DFT results

Mg$_{5}$Se$_{2}$Te$_{3}$ (#160)
functional: PET-OMAD-S (machine-learned potential)
volume of the unit cell (hexagonal axes): 909.8 Å³
number of formula units Z: 3

MgHg2Se3 (Cc)
functional: r2SCANh
volume of the unit cell: 676.3 Å³
number of formula units Z: 4

TaVGe (#129)
functional: DFT (LDA)
volume of the unit cell: 88.22 Å³
number of formula units Z: 2
volume per atom: 14.70 Å³

MgHg$_{2}$Zn$_{3}$Te$_{6}$ (#156)
functional: BLYP+U
volume of the unit cell: 418.3 Å³
number of atoms in the cell: 12

MoReS$_{3}$Se (#10)
functional: rVV10
volume of the unit cell: 228.8 Å³
number of atoms in the cell: 12

Ra$_{2}$AcBiO$_{6}$ (#225)
functional: r2SCANh
volume of the unit cell (Z = 4): 730.8 Å³

HfZr3V4Sn4 (Amm2)
functional: HSE03
remark: doubtful: the cells may differ in a second way, such as a distortion that only some of them made, so their differences needn't come from the stated change
volume of the unit cell: 464.1 Å³
number of formula units Z: 2
volume per atom: 19.34 Å³

Li$_{2}$CdGe (#225)
functional: DFT-PBEsol
volume of the unit cell: 255.1 Å³
number of atoms in the cell: 16
volume per atom: 15.95 Å³

tau-boride Ti$_{2}$Co$_{21}$B$_{6}$
functional: DFT-PBE
volume of the unit cell: 1148 Å³
number of formula units Z: 4
volume per atom: 9.897 Å³

Ba2Ca2Sb2Se (I4/mmm)
functional: SevenNet-0 (machine-learned potential)
volume of the unit cell: 525.5 Å³
number of formula units Z: 2

Cu3AsS4 (P-43m)
functional: DFT-PBE
volume of the unit cell (Z = 1): 189.2 Å³
volume per atom: 23.66 Å³

Nb$_{3}$TiSi$_{2}$Sn$_{2}$ (#156)
functional: HISS
volume of the unit cell: 148.3 Å³
number of atoms in the cell: 8
volume per atom: 18.54 Å³

ScRu$_{6}$P$_{4}$ (#187)
functional: DFT-r2SCAN
volume of the unit cell (11 atoms): 149.9 Å³
volume per atom: 13.63 Å³

ordered Mg$_{0.25}$Zn$_{0.75}$Te$_{0.5}$S$_{0.25}$Se$_{0.25}$ (#38)
functional: r2SCAN+rVV10
volume of the unit cell (16 atoms): 405.6 Å³

Y2ScAlN4 (Cm)
functional: DFT-PBEsol
volume of the unit cell: 197.0 Å³
number of atoms in the cell: 16

cubic lead(II) zirconate
functional: optB88-vdW
volume of the unit cell: 74.27 Å³
number of formula units Z: 1

Nb$_{2}$Rh (#140)
functional: DFT-r2SCAN
volume of the unit cell (Z = 4): 205.0 Å³

RaMnS2 (Cmcm)
functional: r2SCAN+rVV10
volume of the unit cell: 419.2 Å³
number of atoms in the cell: 16

CSi5 (P-3m1)
functional: GFN1-xTB (tight binding)
volume of the unit cell (12 atoms): 218.8 Å³

Ga2GeSb2Te7 (P-3m1)
functional: rVV10
volume of the unit cell: 369.1 Å³
number of atoms in the cell: 12

ordered Hf$_{0.25}$Zr$_{0.75}$O$_{2}$ (#15)
functional: MACE-MPA-0 (machine-learned potential)
volume of the unit cell (48 atoms): 559.4 Å³
volume per atom: 11.65 Å³

BaScCuSe$_{3}$ (#11)
functional: DFT-PBEsol
volume of the unit cell: 288.8 Å³
number of formula units Z: 2

Al$_{3}$Ga$_{3}$N$_{5}$P (#1)
functional: DFT-HSE06
volume of the unit cell (Z = 1): 145.8 Å³

Na$_{3}$LaTa$_{4}$O$_{12}$F$_{2}$ (#166)
functional: DFT-r2SCAN
volume of the unit cell (hexagonal axes, Z = 3): 860.0 Å³